1. MgV4O8 in C2, monoclinic: DFT-HSE06 high-frequency dielectric constant ε_∞ 4.70, index of refraction (n) 2.17, birefringence 0.101, sub-bandgap reflectance 0.136, electronic dipole polarizability 19.2 Å³ per formula unit
2. SrCo3(CO3)4 in R3, rhombohedral: r2SCAN+U and HSE06 high-frequency dielectric constant ε_∞ 3.01, index of refraction (n) 1.74, birefringence 0.195, sub-bandgap reflectance 0.072, electronic dipole polarizability 20.4 Å³ per formula unit, wavenumber of the highest-lying longitudinal polar phonon 1609 1/cm